{"compound": "rhombohedral NbInO2", "space_group": "R-3m, No. 166", "system": "in the VInO2 lattice", "method": "r2SCAN meta-GGA", "density of states within about 0.2 eV of the Fermi level [states/eV per atom]": 0.460, "mean Fermi velocity [10⁵ m/s]": 3.667}